DFT results

According to r²SCAN, Ba$_{2}$CuPt$_{4}$Sn [#121] has a unit-cell volume (Z = 2) of 366.9 Å³.
At the r²SCAN level, Ge$_{2}$Mn$_{2}$Sm [#139] shows a cell volume V (Z = 2) of 185.9 Å³.
According to GGA-PBEsol, MnSe [I-4m2] has a unit-cell volume (4 atoms) of 92.03 Å³.
At the GGA-PBEsol level, AgGaPt$_{2}$ [#123] shows a volume of the conventional unit cell of 60.32 Å³, a number of formula units Z of 1 and a volume per atom of 15.08 Å³.
At the r2SCAN+rVV10 level, AcClS [#216] shows a unit cell volume (12 atoms) of 346.8 Å³.
At the r²SCAN level, Rh4InGa3 [I4/mmm] shows a volume of the unit cell of 228.8 Å³ and a number of formula units Z of 2.
According to r2SCAN+rVV10, CoIr$_{2}$S$_{5}$ [#82] has a conventional cell volume of 2278 Å³ and a number of atoms in the cell of 128.
According to LDA, LaSc [#123] has a unit cell volume of 54.62 Å³ and a number of formula units Z of 1.
At the SevenNet-l3i5 (machine-learned potential) level, Ru5Rh [R32] shows a unit cell volume (hexagonal axes, Z = 3) of 251.1 Å³.
At the r2SCAN+rVV10 level, Ta3MoS8 [Cm] shows a unit cell volume of 459.6 Å³, a number of atoms in the cell of 24 and a volume per atom of 19.15 Å³.
According to r2SCAN+rVV10, Br$_{8}$Hg$_{2}$PtTl$_{2}$ [#12] has a unit cell volume of 781.3 Å³ and a number of formula units Z of 2.
At the GGA-PBEsol level, GeMnPd [#189] shows a unit cell volume (Z = 3) of 127.9 Å³.